orthorhombic HfZr₂Bi₃ intermetallic (Cmcm, #63) was studied in r2SCAN+rVV10, where its interband ε2 (0.5 eV) equals 30, its interband ε2 (0.75 eV) equals 29, its interband ε2 (1 eV) equals 26, its interband ε2 (1.25 eV) equals 23, its interband ε2 (1.5 eV) equals 26 and its interband ε2 (2 eV) equals 21.

YZr3C2S2 (P3m1) was studied in r²SCAN, where its interband ε2 (0.5 eV) equals 41, its interband ε2 (0.75 eV) equals 16, its interband ε2 (1 eV) equals 18, its interband ε2 (1.25 eV) equals 18, its interband ε2 (1.5 eV) equals 13 and its interband ε2 (2 eV) equals 7.9.

hexagonal Co₅Pt intermetallic (P6̄2m, #189) was studied in r²SCAN, where its interband ε2 (3 eV) equals 17 and its interband ε2 (5 eV) equals 5.5.

hexagonal hafnium palladium antimonide Hf₅PdSb₃ (P6₃/mcm, #193) was studied in r²SCAN, where its interband ε2 (0.5 eV) equals 79, its interband ε2 (0.75 eV) equals 58, its interband ε2 (1 eV) equals 36, its interband ε2 (1.25 eV) equals 30, its interband ε2 (1.5 eV) equals 23 and its interband ε2 (2 eV) equals 22.